Calculations on purple gold (AuAl2) with DFT (r2SCAN) yield a cell volume of 216.6 Å³, a number of formula units Z of 4 and a volume per atom of 18.05 Å³.

Calculations on NaIrTe2 (P-3m1) with SG4 yield a cell volume (Z = 1) of 99.00 Å³.

Calculations on Hf2ZrCN (R3m) with DFT (r2SCAN) yield a cell volume (hexagonal axes) of 220.7 Å³, a number of atoms in the cell of 15 and a volume per atom of 14.72 Å³.

Calculations on α-divanadium pentoxide (Pmmn) with PBE+D3(BJ) yield a cell volume of 180.0 Å³ and a number of atoms in the cell of 14.